| Compound | Symmetry | Method | Result |
|---|---|---|---|
| GeLiNbRu | F$\bar{4}$3m | DFT-LDA | conventional cell volume (16 atoms) 216.4 Å³; volume per atom 13.53 Å³ |
| zircon-type ScPO4 | I41/amd | DFT (PBE) | volume of the conventional unit cell 260.0 Å³; number of formula units Z 4 |